Formula  Space group  Case  Functional  Result
Al(110)/TiH2(101) stack  -  -  r²SCAN+rVV10  ideal work of separation (W_sep) 1.59 J m-2; smallest cross-interface atomic separation 1.84 Å; work function of Al minus that of TiH2 0.0733 eV
RuSi(110)/AlP(110) junction  -  -  r²SCAN+rVV10 with HSE06 band edges  valence band offset Ev(RuSi) − Ev(AlP) 1.44 eV; conduction band offset Ec(RuSi) − Ec(AlP) -0.132 eV
Hg2MgSe3  #44  -  r²SCAN+rVV10  conduction-band effective mass 0.07 m0
tetragonal BaO2  I4/mmm  -  DFT (r2SCAN)  softest optical mode frequency at q = 0 (negative if unstable) 169.1 cm^-1
Sr3Si0.5Ge0.5O  #62  configurationally random alloy  r²SCAN+rVV10  average volume per atom 25.4 A^3/atom
Ag3Pd  #221  lattice parameters set to Ag3Cu values  rev-vdW-DF2  softest optical mode frequency at q = 0 (negative if unstable) 130.7 cm^-1
Al6Ge5  R-3c  -  DFT (r2SCAN)  EFG tensor eigenvalue Vzz for Al -2.28 ×10²¹ V/m²; EFG asymmetry (Al) 0.64; Al NQCC (absolute value) 8.09 MHz; frequency of the uppermost Al NQR line 2.27 MHz
Ra2InO3Cl  P4/nmm  -  r²SCAN with spin–orbit coupling  VB spin splitting 0.00 meV; coefficient α of the SOC-induced valence-band spin splitting 0.00 eV Å; spin splitting of the conduction band 0.00 meV; spin-splitting coefficient α for conduction electrons 0.00 eV Å
BaFeGa3  #221  -  r²SCAN with spin–orbit coupling  orbital moment of Fe for a-axis magnetisation 0.044 μB
NaO12Pu3Rb2  #166  -  r²SCAN+U  unsigned on-site spin magnetic moment (Pu, w/ SOC) 0.99 μB; net spin magnetic moment including spin–orbit interaction 0.97 μB per formula unit
C14H18CdO12S2  P-1  electrons  HSE06 with spin–orbit coupling  thermopower S with 1e+18 carriers/cm³ at 900 K -717 μV/K; thermopower S with 1e+19 carriers/cm³ at 900 K -519 μV/K; thermopower S with 1e+20 carriers/cm³ at 900 K -320 μV/K; thermopower S with 1e+21 carriers/cm³ at 900 K -114 μV/K
IrO6PdSr  #163  temp. 300 K  DFT (r2SCAN)  frequency at 50% cumulative lattice thermal conductivity 66 cm^-1; frequency at 90% cumulative lattice thermal conductivity 156 cm^-1